Calculated properties

r2SCAN+rVV10 run on SrCa2F (Fd-3m) (remark: metallic, and in good metals electrons carry most of the heat) finished: K/G = 1.73, longitudinal acoustic velocity = 4.64 km/s, transverse speed of sound = 2.65 km/s, average acoustic velocity = 2.95 km/s, θ_D = 265 K, minimum lattice contribution to the thermal conductivity = 0.50 W/(m K)
r2SCAN shifted to the HSE06 gap run on Bi2PdO5 (Pnma) finished: long-wavelength refractive index = 2.87, ε_∞ = 8.24, refractive index at 589 nm = 2.54, birefringence Δn at long wavelengths = 0.734, birefringence value (Δn) at λ = 589 nm = 0.498, optical absorption edge at 1 μm⁻¹ (direct transitions only) = 1.46 eV
r2SCAN+U run on AgFe(SeO4)2 (C2/m) finished: EFG tensor eigenvalue V_zz for Ag = -4.85 ×10²¹ V/m², η of the EFG at Ag = 0.74, EFG tensor eigenvalue V_zz for Fe = -2.31 ×10²¹ V/m², η of the EFG at Fe = 0.99, EFG tensor eigenvalue V_zz for Se = -5.91 ×10²¹ V/m², η of the EFG at Se = 0.28
r2SCAN run on WRh3 (P6_3/mmc) finished: interband part of Im ε(ω) at a photon energy of 0.5 eV = 47, interband part of Im ε(ω) at a photon energy of 0.75 eV = 40, interband part of Im ε(ω) at a photon energy of 1 eV = 38, interband part of Im ε(ω) at a photon energy of 1.25 eV = 31, interband part of Im ε(ω) at a photon energy of 1.5 eV = 38, interband part of Im ε(ω) at a photon energy of 2 eV = 48
r2SCAN run on Ba5PtAu2O (Cmc2_1) finished: EFG tensor eigenvalue V_zz for O = -1.06 ×10²¹ V/m², η of the EFG at O = 0.56, absolute value of eQV_zz/h at the oxygen nucleus = 0.657 MHz, highest pure quadrupole resonance frequency of oxygen = 0.187 MHz
rev-vdW-DF2 run on Nb2WMo2S10, sheet finished: E_vac − E_F = 6.11 eV
PET-MAD-S 1.6 (machine-learned potential) run on Sc2PtGa3 (P3m1) finished: elastic constant C44 = 56.95 GPa, ν_VRH = 0.288, longitudinal acoustic velocity (polycrystalline average) = 4.493 km/s, transverse wave speed c_T in a polycrystalline solid = 2.452 km/s, θ_D from elastic constants = 310.5 K
r2SCAN run on anti-Ruddlesden-Popper Ca4P2O, (101) face, outermost layer CaO, subsurface Ca and, on the other side, outermost layer Ca, subsurface P finished: mean surface energy γ = 0.81 J m⁻², azimuthally averaged mean surface stress (tensile > 0) = 0.4 N/m
r2SCAN+U and HSE06 run on Na2CoGeO4 (Pc) (remark: signs depend on the cell's orientation) finished: piezoelectric polarisation per unit strain, e11 = 0.93 C/m2, piezoelectric polarisation per unit strain, e12 = -0.31 C/m2, piezoelectric polarisation per unit strain, e13 = -0.49 C/m2, piezoelectric polarisation per unit strain, e15 = -0.06 C/m2, piezoelectric polarisation per unit strain, e24 = 0.08 C/m2, piezoelectric polarisation per unit strain, e26 = -0.30 C/m2
r2SCAN+rVV10 run on C7H9CuNO7P2 (P-1) finished: C 2p orbital occupancy per atom = 2.8, band center ε_2p − E_VBM of occupied C states = -5.12 eV, P 3p orbital occupancy per atom = 1.3, band center ε_3p − E_VBM of occupied P states = -5.69 eV, O 2p orbital occupancy per atom = 5.0, band center ε_2p − E_VBM of occupied O states = -3.51 eV
r2SCAN shifted to the HSE06 gap run on BaTi2F10 (C2/c) finished: long-wavelength refractive index = 1.62, ε_∞ = 2.61, refractive index at 589 nm = 1.64, birefringence Δn at long wavelengths = 0.036, birefringence value (Δn) at λ = 589 nm = 0.038, Abbe number V_d = 47
r2SCAN run on M-dysprosium niobate finished: rms vibrational amplitude of dysprosium along a single axis at T = 298 K = 0.064 Å, rms vibrational amplitude of niobium along a single axis at T = 298 K = 0.062 Å, rms vibrational amplitude of oxygen along a single axis at T = 298 K = 0.082 Å